DFT-PBEsol gives C₃H₉Br₂IS (C2/c) an enthalpy of formation of -0.28 eV/atom. r²SCAN+rVV10 predicts that AlTi₄N₃(0001) with a NbP(101) overlayer has an interface separation energy of 4.66 J/m^2, a d_min (film–substrate) of 2.20 angstrom and a V_CPD of 0.587 eV.